{"formula": "Mg₃Pd₆Ag₂Au", "sg": "C2/m", "case": "-0.8% biaxial strain in the (001) plane", "xc": "SevenNet-l3i5 (machine-learned potential)", "remark": "without LO-TO splitting", "highest phonon wavenumber at q = 0 (without LO–TO splitting) [cm-1]": 243}
{"formula": "TlAsSe₂", "sg": "R3m", "xc": "PBEsol", "remark": "without LO-TO splitting", "highest phonon wavenumber at q = 0 (without LO–TO splitting) [cm-1]": 205}
{"formula": "MgFeF6", "sg": "R-3", "xc": "r²SCAN", "remark": "without LO-TO splitting", "highest phonon wavenumber at q = 0 (without LO–TO splitting) [cm-1]": 614}
{"formula": "Hf₄Mo", "sg": "R3̄m", "xc": "HSE06", "remark": "without LO-TO splitting", "highest phonon wavenumber at q = 0 (without LO–TO splitting) [cm-1]": 205}
{"formula": "SrAu2Zn", "sg": "R-3m", "xc": "optPBE-vdW", "remark": "without LO-TO splitting", "highest phonon wavenumber at q = 0 (without LO–TO splitting) [cm-1]": 141}
{"formula": "KCaHgSb", "sg": "P4̄3m", "xc": "PET-OMat-S+D3(BJ) (machine-learned potential)", "remark": "without LO-TO splitting", "highest phonon wavenumber at q = 0 (without LO–TO splitting) [cm-1]": 203}
{"formula": "Cu2HgGeS2Te2", "sg": "C2", "case": "+1% biaxial strain in the (010) plane", "xc": "r²SCAN", "remark": "without LO-TO splitting", "highest phonon wavenumber at q = 0 (without LO–TO splitting) [cm-1]": 327}
{"formula": "Ga3AlN4", "sg": "I-42m", "xc": "PBEsol", "remark": "without LO-TO splitting", "highest phonon wavenumber at q = 0 (without LO–TO splitting) [cm-1]": 701}